Simulation summary

1. Ga3ScB4O12 (space group R32, rhombohedral): PBE conventional cell volume (hexagonal axes) 580.0 Å³, number of formula units Z 3, volume per atom 9.666 Å³
2. VCuCaTe3 (space group P21/m, monoclinic): r2SCAN+rVV10 conventional cell volume (Z = 2) 301.6 Å³, volume per atom 25.13 Å³
3. Cs3VO4 (caesium orthovanadate) (space group I-43m, cubic): r2SCAN+rVV10 volume of the conventional unit cell 374.9 Å³, number of formula units Z 2, volume per atom 23.43 Å³
4. BeLiPS4 (space group I-4, tetragonal): r2SCAN+rVV10 conventional cell volume 263.8 Å³, number of atoms in the cell 14
5. LaIr (space group R-3m): r2SCAN cell volume V (hexagonal axes) 371.4 Å³, number of formula units Z 6
6. WMo2VSe8 (space group Pm): PBE+D3(BJ) unit-cell volume (Z = 1) 234.9 Å³, volume per atom 19.57 Å³
7. NiCoFe6 (space group Amm2, orthorhombic): PBEsol cell volume (Z = 2) 176.0 Å³
8. Ru2IrNb3 (space group P4/mmm, tetragonal): PBEsol unit cell volume (Z = 1) 93.52 Å³
9. Ni4Mn2Sr3P6 (space group I4/mmm, tetragonal): r2SCAN unit cell volume 531.9 Å³, number of formula units Z 2
10. Al3CoNb2 (space group P63/mmc, hexagonal): PBEsol cell volume 174.0 Å³, number of atoms in the cell 12
11. NiSbBO5 (space group C2/c, monoclinic): r2SCAN+U unit cell volume (Z = 4) 319.0 Å³
12. Au3Lu3Sb4 (space group I-43d, cubic): r2SCAN cell volume V 939.2 Å³, number of formula units Z 4